Simulation summary

According to HSE06+BSE, CS14 in R-3m, No. 166 has a binding energy of the lowest Q = 0 exciton of 1.802 eV and an E_opt (first bright exciton) of 2.805 eV.
At the DFT-HSE06 level, the (110) facet of TlTaF6 in Fm-3m, No. 225 (slab thickness = 10.0 Å) shows a surface ionization energy of 8.9 eV.
According to MS-B86bl, Ru5Ni3 in Im-3m has a DOS near EF (about ±0.2 eV) of 1.161 states/eV per atom, a spin polarization ratio near the Fermi energy of 23.62 % and a largest on-site spin moment of 1.052 μB.
At the r²SCAN+SOC level, Bi2MoO6 in Cmce, No. 64 (remark: The undoped crystal's own electrons and holes change the coefficient by 10 μV/K or more up to 10¹⁹ per cm³ at 600 K and up to 10²⁰ at 900 K, and the second set's often at heavier doping and lower temperature too. Those values, of which some even have their sign reversed, hang on the gap, and on giving electrons and holes the same relaxation time. r2SCAN usually makes a gap too narrow) shows an undoped electrical conductivity over relaxation time at 300 K of 0.00079 ×10¹⁸ per Ω m s, an undoped electrical conductivity over relaxation time at 600 K of 0.21 ×10¹⁸ per Ω m s and an undoped electrical conductivity over relaxation time at 900 K of 1.6 ×10¹⁸ per Ω m s.